Computed values

Crystal & Space group & System & Functional & Remark & Result \\
\hline
tetragonal In(001)/cubic Mg$_{3}$NF$_{3}$(100) interface & - & - & r2SCAN+rVV10 & this method failed a lab check: work of separation & work of separation 0.556 J/m² \\
K2NaAlO3 & Cmme & at 600 K & r2SCAN & - & lattice thermal conductivity (a) 2.9 W/(m K); lattice thermal conductivity (b) 1.6 W/(m K); lattice thermal conductivity (c) 1.6 W/(m K) \\
MgS/ZnS$_{0.6875}$Te$_{0.3125}$ heterostructure on a (001) GaAs substrate & - & - & HSE06 + spin-orbit coupling & - & theoretical first layer's gap 4.534 eV \\
Ag2Cu & I4/mmm & - & r2SCAN & - & resistivity from phonons at 300 K (in the basal plane) 2.523 μΩ cm; resistivity from phonons at 300 K (along c) 2.453 μΩ cm; electron-phonon coupling constant λ 0.175; electrons' mean free path at 300 K 34.36 nm \\
K-phase YSiO$_{2}$N & C2/c, #15 & C substitutional on N, 8f site, fractional coordinates 0.04, 0.05, 0.87 & r2SCAN with HSE06 band edges & By its imaginary polar vibration the perfect crystal would distort at 0 K, and these numbers are for the undistorted form & zero phonon line (electron capture at charge 0) 3.37 eV; relaxation energy (electron capture at charge 0) 1.25 eV; mean phonon energy (electron capture at charge 0) 70 meV; lower bound on the Huang Rhys factor (electron capture at charge 0) 18.0; classical barrier to nonradiative capture (electron capture at charge 0) 0.89 eV; emission peak if radiative (electron capture at charge 0) 2.11 eV \\
GeTeSe glass (atomic ratio Ge:Te:Se = 34:20:46) & - & - & r2SCAN+rVV10 & a learned potential made the glass & mean Born charge (Ge) 2.26 e; mean Born charge (Se) -1.42 e; mean Born charge (Te) -0.60 e \\
Lu2Ti2O7 & C2/m & (001) surface, ending in half a plane of O over Ti & r2SCAN & - & surface energy 1.5 J/m2 \\
intermetallic TaNi$_{9}$In$_{2}$ & P4/mmm, #123 & - & r2SCAN & - & states at the Fermi level per eV per atom of its element (Ta 5d) 0.12; states at the Fermi level per eV per atom of its element (Ni 3d) 0.64; states at the Fermi level per eV per atom of its element (In 5s) 0.051; states at the Fermi level per eV per atom of its element (In 5p) 0.095 \\
Pd5AuIn4 & P4/mmm & - & r2SCAN & - & colour CIELAB (L*) 78; colour CIELAB (a*) 5; colour CIELAB (b*) 11; colour CIELAB (C*) 12 \\
olivine-type Ca$_{2}$GeO$_{4}$ & - & hole-type charge carriers & r2SCAN + spin-orbit coupling & The holes are so heavy that they may hop rather than move in bands, which the calculation assumes & Seebeck coefficient at 600 K (doping 1e+18 per cm³) 788 μV/K; Seebeck coefficient at 600 K (doping 1e+19 per cm³) 589 μV/K; Seebeck coefficient at 600 K (doping 1e+20 per cm³) 391 μV/K; Seebeck coefficient at 600 K (doping 1e+21 per cm³) 195 μV/K \\
Ca1 Fe1 O6 Sn1 Sr1 & F$\bar{4}$3m, #216 & - & LDA (VWN) & - & net magnetic moment 0.3 μB/atom \\
PdV2S5 & C2/m & - & HSE06 & - & theoretical band gap 0.0 eV \\